rhombohedral Ca₂NCl (space group R3̄m), p-type transport by r2SCAN + spin-orbit coupling (remark: The holes are so heavy that they may hop rather than move in bands, which the calculation assumes) → maximum S²σ/τ at 300 K 30 ×10¹⁰ W/(m K² s), maximum S²σ/τ at 600 K 29 ×10¹⁰ W/(m K² s), maximum S²σ/τ at 900 K 30 ×10¹⁰ W/(m K² s)
Sr2Al(CO3)F5 (space group P21/c), at 300 K by r²SCAN → force from third-order IFCs as % of that from second-order IFCs at classical thermal displacements 14, percentage contribution of four-phonon processes to the scattering of heat-carrying phonons 13, percentage contribution of tunneling to thermal conductivity 28